* orthorhombic Al2AsGa2N3 (Cmm2): r2SCAN+D4 unit cell volume 212.2 Å³, number of formula units Z 2
* monoclinic CsNaO2Pd (C2/m): mBEEF conventional cell volume 409.2 Å³, number of formula units Z 4
* Ag3SnGe3SiP6 (Cm): r2SCAN+rVV10 unit cell volume (Z = 4) 1111 Å³, volume per atom 19.84 Å³
* Co5Ga (Cmmm): PBEsol cell volume (12 atoms) 129.6 Å³
* ScMn2Si2 (I4/mmm): LDA+U unit-cell volume (10 atoms) 137.7 Å³
* trigonal Al2AsGa4Sb5 (P3m1): SevenNet-0 (machine-learned potential) volume of the unit cell 349.0 Å³, number of atoms in the cell 12
* CdBiS2I (C2/m): LDA unit-cell volume 514.9 Å³, number of formula units Z 4
* Fe2CoNi (P4/mmm): EAM (force field) (remark: doubtful: it relaxed to a cell whose proportions differ from the given one's by over 8%) volume of the conventional unit cell 45.81 Å³, number of formula units Z 1, volume per atom 11.45 Å³
* orthorhombic AuFeNi2 (Cmcm): r2SCAN cell volume V 2038 Å³, number of atoms in the cell 160, volume per atom 12.74 Å³
* hexagonal AlTiZn (P-6m2): SevenNet-l3i5 (machine-learned potential) unit cell volume 46.90 Å³, number of atoms in the cell 3
* tetragonal HfNi4P2 (P42/mnm): PBEsol volume of the unit cell 164.9 Å³, number of atoms in the cell 14
* tetragonal AgLaN (P4/nmm): HISS unit cell volume (Z = 2) 112.7 Å³, volume per atom 18.79 Å³
* orthorhombic PtRb2S2 (Cmc21): r2SCAN+rVV10 unit cell volume (20 atoms) 532.6 Å³
* chalcopyrite CuGaS2: LDA cell volume V (Z = 4) 285.9 Å³, volume per atom 17.87 Å³
* rhombohedral GeH2MoO6 (R-3): PBE conventional cell volume (hexagonal axes, 30 atoms) 247.0 Å³
* hexagonal ordered Mg0.5Zn0.5O (P-6m2): r2SCAN cell volume V 44.63 Å³, number of atoms in the cell 4
* CsYHf2Zr2N6 (P-3m1): PBEsol unit cell volume (12 atoms) 164.2 Å³, volume per atom 13.68 Å³
* orthorhombic AsPrTe (Pnma): r2SCAN+rVV10 unit cell volume (12 atoms) 330.8 Å³
* InSiTe3 (R-3): rev-vdW-DF2 volume of the conventional unit cell (hexagonal axes) 936.9 Å³, number of atoms in the cell 30
* monoclinic KTe2 (C2/c): r2SCAN conventional cell volume (Z = 8) 935.8 Å³
* NbV5IrAu (Pmm2): SOGGA volume of the conventional unit cell 112.5 Å³, number of formula units Z 1
* Rb2SrOs2O7 (I4/mmm): r2SCAN volume of the unit cell (24 atoms) 341.8 Å³
* hexagonal Ga2Mn6Sn4Zr (P6/mmm): r2SCAN unit cell volume (13 atoms) 233.2 Å³
* rhombohedral GeO3Pb (R3c): SevenNet-l3i5 (machine-learned potential) cell volume (hexagonal axes) 354.8 Å³, number of atoms in the cell 30, volume per atom 11.83 Å³
* rhombohedral As2Ba3Pd (R-3m): r2SCAN unit cell volume (hexagonal axes, Z = 3) 627.5 Å³
* orthorhombic BiLiRb2 (Cmcm): PET-OMat-S (machine-learned potential) volume of the unit cell 683.0 Å³, number of formula units Z 4
* orthorhombic Ba5O8SrZr (Immm): r2SCAN cell volume (30 atoms) 608.6 Å³
* HgZnS2 (P3m1): PBEsol unit cell volume 88.84 Å³, number of atoms in the cell 4, volume per atom 22.21 Å³
* tetragonal BCoGeMn2 (I4/mcm): PBE conventional cell volume 224.2 Å³, number of atoms in the cell 20
* orthorhombic ordered BaTe0.5Se1.5 (Immm): r2SCAN+rVV10 unit cell volume (12 atoms) 398.2 Å³
* monoclinic Ag2Ga2S3Se (C2): r2SCAN cell volume V 356.6 Å³, number of formula units Z 2, volume per atom 22.29 Å³
* cubic Ba2BiO6Sn (Fm-3m): r2SCAN unit cell volume (Z = 4) 619.3 Å³